Computed values

1. TaYN₂ (P6₃/mmc): r2SCAN volume of the unit cell (8 atoms) 96.40 Å³
2. Al11O15N (P1): r2SCAN+rVV10 volume of the unit cell 246.5 Å³, number of atoms in the cell 27
3. AlScN₂ (C2/m): LDA volume of the unit cell (24 atoms) 228.6 Å³
4. CsPbPSe4 (P21/m): r2SCAN+rVV10 volume of the unit cell 435.7 Å³, number of atoms in the cell 14, volume per atom 31.12 Å³
5. HgCdSe₂ (P-4m2): PBE+D3 volume of the unit cell (4 atoms) 116.9 Å³
6. GaAg₂Ca (R-3m): PET-OMAD-S (machine-learned potential) volume of the unit cell (hexagonal axes, 12 atoms) 248.2 Å³
7. alpha-Ti (P63/mmc): r2SCAN volume of the unit cell (2 atoms) 34.57 Å³
8. V₅Ba₅O₁₄ (C2): r2SCAN+U volume of the unit cell (48 atoms) 694.6 Å³, volume per atom 14.47 Å³
9. Cs2AgPBr6 (Fm-3m): PBEsol volume of the unit cell (40 atoms) 1213 Å³
10. Bi₃AgS₆ (P-1): HSE06 volume of the unit cell (10 atoms) 247.4 Å³
11. GaInZn₂Sr (I4mm): r2SCAN volume of the unit cell (10 atoms) 220.9 Å³
12. W₈Sn₇PtO₃₂ (C2): r2SCAN volume of the unit cell (Z = 2) 1314 Å³
13. Ti3Sn (Pm-3m): r2SCAN+rVV10 volume of the unit cell 72.96 Å³, number of atoms in the cell 4
14. SnBi₁₂O₂₀ (I23): HSE06 volume of the unit cell (Z = 2) 1088 Å³, volume per atom 16.48 Å³
15. In₃CuK₂Se₆ (C2/c): MS2 volume of the unit cell 2824 Å³, number of atoms in the cell 96
16. Ge₃Si (P3m1): GFN1-xTB (tight binding) volume of the unit cell 189.2 Å³, number of formula units Z 2, volume per atom 23.65 Å³
17. Ni₂ScGe₂ (I4/mmm): PBEsol volume of the unit cell (10 atoms) 146.6 Å³
18. Mo₂NbTa (P2/m): PBEsol volume of the unit cell 65.34 Å³, number of formula units Z 1, volume per atom 16.34 Å³
19. InZnLiP₂ (P-4m2): HSE06 volume of the unit cell (Z = 2) 197.0 Å³
20. Pu₃Cs₄O₁₀ (P-1): r2SCAN+U volume of the unit cell 632.7 Å³, number of formula units Z 2
21. AgBaSb (P6₃/mmc): PET-MAD-S 1.6 (machine-learned potential) volume of the unit cell 190.4 Å³, number of atoms in the cell 6, volume per atom 31.73 Å³
22. ThGe (Fm-3m): r2SCAN volume of the unit cell 226.2 Å³, number of atoms in the cell 8
23. HfTiO4 (P21/m): r2SCAN volume of the unit cell 128.7 Å³, number of atoms in the cell 12, volume per atom 10.73 Å³
24. bcc Ru: r2SCAN volume of the unit cell (2 atoms) 27.98 Å³, volume per atom 13.99 Å³